When LiSe<sub>2</sub>Ta (R-3m) (temperature: 300, bands: hse06, carriers: holes, doping: 19) is calculated with r2SCAN's bands fitted to HSE06's (with spin-orbit coupling), the band gap of the bands used, in HSE06 with spin-orbit coupling is 1.04 eV.
We ran r2SCAN's bands fitted to HSE06's (with spin-orbit coupling) on GeHfIrLi<sub>2</sub>RhSiTi (R3m) (temperature: 900, bands: hse06, carriers: holes, doping: 19) and found that its band gap of the bands used, in HSE06 with spin-orbit coupling is 2.07 eV.
We ran r2SCAN's bands fitted to HSE06's (with spin-orbit coupling) on CuAu-ordered GaAs<sub>0.5</sub>P<sub>0.5</sub> (P-4m2) and found that its band gap of the bands used, in HSE06 with spin-orbit coupling is 1.82 eV.
When cotunnite-type H<sub>2</sub>Sr (Pnma) is calculated with r2SCAN's bands fitted to HSE06's (with spin-orbit coupling), the band gap of the bands used, in HSE06 with spin-orbit coupling is 4.12 eV.
When SSe<sub>2</sub> (C2) is calculated with r2SCAN's bands fitted to HSE06's (with spin-orbit coupling), the band gap of the bands used, in HSE06 with spin-orbit coupling is 2.23 eV.